{"formula": "TiIrP", "sg": "P6_3mc", "xc": "r2SCAN", "total magnetic moment per atom [Bohr magnetons per atom]": 0.0}
{"formula": "Ca2AlN4", "sg": "I4/mmm", "xc": "rMS-RPBEl", "electronic density of states near the Fermi level (within about 0.2 eV) [states/eV per atom]": 0.843}
{"formula": "RhTiF6", "sg": "P-1", "xc": "r2SCAN+U", "largest sphere-integrated spin magnetisation [μB]": 0.69}
{"formula": "C6H6S6", "sg": "P2_1/c", "xc": "LDA", "calculated E_g^dir [eV]": 2.289}
{"formula": "monoclinic ZrO2", "sg": "P21/c", "case": "La on Zr's site next to Mg on Zr's site", "xc": "HSE06", "remark": "the host may rearrange around La_Zr–Mg_Zr(-1)", "binding energy of the complex ((La_Zr-Mg_Zr)⁻ from La_Zr⁻ + Mg_Zr⁰, positive means attraction) [eV]": 0.86}
{"formula": "Sc2OSe2", "sg": "C2/m", "xc": "r2SCAN with spin–orbit coupling", "intrinsic σ/τ along the most conductive axis at 900 K [×10¹⁸ per Ω m s]": 0.0022, "undoped electrical conductivity normalised by relaxation time τ (second principal axis, 900 K) [×10¹⁸ per Ω m s]": 0.0017, "undoped σ/τ along the least conducting axis at 900 K [×10¹⁸ per Ω m s]": 0.0010}
{"formula": "Sc3Rh5B2", "sg": "P4/mbm", "xc": "r2SCAN", "number of electrons in occupied 3d states per Sc atom": 1.8, "DOS-weighted average of E − E_F over occupied Sc 3d states [eV]": -2.44, "number of electrons in occupied 4d states per Rh atom": 8.3, "DOS-weighted average of E − E_F over occupied Rh 4d states [eV]": -3.06, "number of electrons in occupied 2p states per B atom": 2.5, "DOS-weighted average of E − E_F over occupied B 2p states [eV]": -4.38}
{"formula": "MgTaIrZn", "sg": "F-43m", "case": "Ru at the Ir position, 1-in-8 replacement", "xc": "MS0", "remark": "doubtful: the cell isn't fully relaxed", "ΔE_sub [eV]": 0.8}
{"formula": "Sr3ZnBi", "sg": "C2/m", "xc": "r2SCAN+rVV10", "(ρλ)_max (worst transport axis) [×10⁻¹⁶ Ω m²]": 625}
{"formula": "CaPbMgCl6", "sg": "P-31c", "xc": "HSE06", "calculated direct band gap [eV]": 5.22, "calculated E_g (with SOC) [eV]": 4.23, "calculated min. direct gap (incl. SOC) [eV]": 4.24}
{"formula": "Li3PaNp3S8", "sg": "R-3m", "xc": "HSE06", "calculated direct band gap [eV]": 1.48}
{"formula": "tin gallium tungsten oxide glass (Ga/(Sn+Ga+W) = 0.18, W/(Sn+Ga+W) = 0.12)", "xc": "r2SCAN+rVV10", "remark": "a learned potential made the glass", "mass density ρ_m [g cm⁻³]": 6.338, "modulus of elasticity [GPa]": 121.940, "⟨CN_cation⟩": 5.613, "mean bond distance [Å]": 2.016, "formation energy per atom (E_form) [eV/atom]": -1.833}
{"formula": "RuCo2Al3", "sg": "P4/mmm", "xc": "SevenNet-l3i5 (machine-learned potential)", "enthalpy of formation [eV/atom]": -0.7}
{"formula": "Fe3P", "sg": "I-4", "xc": "RPBE", "c33 [GPa]": 260, "c44 [GPa]": 79.0, "c66 [GPa]": 89.2}
{"formula": "Hf3ZrO8", "sg": "Amm2", "case": "neutral O vacancy defect (site 1 of 6), 24 atoms per supercell", "xc": "HSE06", "largest atomic shift in the host crystal [Å]": 0.073}
{"formula": "SnZn3S2Se2", "sg": "Cmm2", "xc": "PBEsol", "remark": "without LO-TO splitting", "maximum zone-center phonon frequency (no LO-TO splitting) [1/cm]": 332}
{"formula": "B8O", "sg": "Cm", "xc": "r2SCAN", "remark": "signs depend on the cell's orientation", "electro-optical coefficient r33 [pm/V]": 0.73, "electro-optical coefficient r23 [pm/V]": -0.58, "electro-optical coefficient r42 [pm/V]": -0.56, "electro-optical coefficient r62 [pm/V]": 0.31, "electro-optical coefficient r31 [pm/V]": -0.27, "electro-optical coefficient r53 [pm/V]": -0.23}
{"formula": "IrTeSe", "sg": "P3m1", "xc": "r2SCAN+rVV10", "N(E_F) including spin-orbit coupling [per eV per atom]": 0.58}
{"formula": "RuRh3In4", "sg": "P4/mmm", "xc": "r2SCAN", "average interband dielectric loss factor ε″ over the 800–2500 nm band": 26}
{"formula": "PdSb", "sg": "P2_1/m", "xc": "r2SCAN", "ε_1 at 633 nm": -14, "imaginary part of the dielectric function at 633 nm": 20}
{"formula": "YPO4·2H2O", "sg": "C2/c", "case": "valence-band holes", "xc": "HSE06 with spin–orbit coupling", "remark": "The holes are so heavy that they may hop rather than move in bands, which the calculation assumes", "thermopower S with 1e+18 carriers/cm³ at room temperature [μV K⁻¹]": 783, "thermopower S with 1e+19 carriers/cm³ at room temperature [μV K⁻¹]": 585, "thermopower S with 1e+20 carriers/cm³ at room temperature [μV K⁻¹]": 388, "thermopower S with 1e+21 carriers/cm³ at room temperature [μV K⁻¹]": 197}
{"formula": "Ti5Co6Ni", "sg": "Immm", "xc": "r2SCAN", "bulk modulus K [GPa]": 162}
{"formula": "VFe4Zn", "sg": "F-43m", "xc": "r2SCAN", "Fe–Fe nearest-neighbor distance [Å]": 2.36, "first-neighbor distance r(Fe–Zn) [Å]": 2.79, "first-neighbor distance r(V–Fe) [Å]": 2.79}
{"formula": "TlInSe2(110) with a SnSe2(0001) overlayer", "xc": "r2SCAN+rVV10 with HSE06 band edges", "band offset VBM(SnSe2) − VBM(TlInSe2) [eV]": -1.09, "band offset CBM(SnSe2) − CBM(TlInSe2) [eV]": -0.771}